{"formula": "Sb4STe5", "sg": "C2/m", "xc": "HSE06+D3", "average interlayer distance d [Å]": 10.16}